Simulation summary

Au7Zn2Ga2 in C2/m / r²SCAN / electric field gradient Vzz at Zn -7.01 ×10²¹ V/m² / Zn quadrupolar asymmetry parameter ηQ 0.34 / Zn NQCC (absolute value) 20.7 MHz / highest ν_NQR(Zn) 6.08 MHz / electric field gradient Vzz at Ga -10.6 ×10²¹ V/m² / Ga quadrupolar asymmetry parameter ηQ 0.02
AgHg2O2(NO3) in Pnma / r²SCAN+rVV10 shifted to the HSE06 gap / theoretical offset of the absorption onset above the band gap 0.28 eV / direct absorption edge (α = 10 μm⁻¹) 3.57 eV / absorption coefficient at 589 nm from direct transitions 0.71 per μm / ideal solar cell efficiency for a 0.5 μm thick absorber with direct absorption only 15.9 %
V6Au in R-3 / r²SCAN / wavelength of the reflectance dip 440 nm / dip reflectivity R_dip 55 %
TlCrO4F in C2/m / r²SCAN / average Bader volume of Tl 15.5 Å^3 / average Bader volume of Cr 7.4 Å^3 / average Bader volume of O 17.9 Å^3 / average Bader volume of F 16.9 Å^3
Ba5Ge3F in I4/mcm / r²SCAN / worst-axis ρ0λ 108 ×10⁻¹⁶ Ω m²
Nb3MoN4 in P-6m2, neutral N vacancy (next to 3 Mo and 3 Nb), 32-atom cell, from the pure elements / GGA-PBEsol / defect formation energy 1.35 eV
double perovskite tricalcium tungstate, calcium interstitial / r²SCAN with HSE06 band edges (remark: further charges may be stable) / 300 K emission peak width (FWHM) for capture of a VBM hole by the +1 charge state 0.65 eV
Cs2RbMnF6 in I4/m / r²SCAN+U / average Bader volume of Cs 35.4 Å^3 / average Bader volume of Rb 23.3 Å^3 / average Bader volume of Mn 7.5 Å^3 / average Bader volume of F 15.8 Å^3
EuMgZnAl in F-43m, pressure: 1.5 GPa / HSE / net magnetic moment μ 1.77 μB/atom
FeIr5 in Amm2 / r²SCAN / site-projected magnetic moment of Fe 3.17 μ_B
Na2CoAuO4 in Amm2 / r²SCAN+U / conduction-band effective mass along c 1.4 m_0 / electron m* (∥ a) 1.8 m_0 / electron m* (∥ b) 5.8 m_0
NbMn2Pt in P4/mmm / r²SCAN / density of states at the Fermi energy 0.36 per eV per atom